## niobium oxide NbO2 [P2_1/c, No. 14]
r²SCAN results
longitudinal sound velocity: 7.65 km/s
sound velocity v_T (shear mode): 3.85 km/s
mean sound velocity v_m: 4.31 km/s
θ_Debye: 565 K
κ_min: 1.7 W m-1 K-1
experiment: NbO2 (tetragonal, I41/a): longitudinal speed of sound = 7.832 km/s (296 K, Hill average from single-crystal constants, ultrasonic pulse), transverse speed of sound = 4.069 km/s (298 K, Hill average from single-crystal constants, ultrasonic pulse), Debye temperature = 594.8 K (296 K, from elastic constants, Hill average of measured single-crystal constants)

## Sr2MgPd4Sn3 intermetallic [P-4m2, No. 115]
r²SCAN results
remark: metallic, and in good metals electrons carry most of the heat
longitudinal sound velocity: 3.70 km/s
κ_min: 0.46 W m-1 K-1